r2SCAN meta-GGA run on NbMoZn₄ (space group P6₃mc) finished: magnetic moment per formula unit = 0.00 μB
PBE+U run on MnCoGe₂O₆ (space group C2/c) (remark: another spin order may be lower) finished: magnetic moment per formula unit = 8.0 μB
HSEsol run on Ge₂V₂Te₅ (space group P3m1) (remark: another spin order may be lower) finished: magnetic moment per formula unit = 4.51 μB
MS-B86bl run on Pd₃FeAg₂ (space group P4/mmm) (remark: another spin order may be lower) finished: magnetic moment per formula unit = 3.89 μB
r2SCAN+rVV10 run on HgPt₂S₃ (space group R3̄m) finished: magnetic moment per formula unit = 0.00 μB
r2SCAN meta-GGA run on LaNiSn₂ (space group Cmcm) finished: magnetic moment per formula unit = 0.00 μB
r2SCAN+rVV10 run on In2SbTe5 (space group I4/mmm) finished: magnetic moment per formula unit = 0.00 μB
r2SCAN meta-GGA run on TiNbFe₂CoSi (space group Cmc2₁) finished: magnetic moment per formula unit = 0.00 μB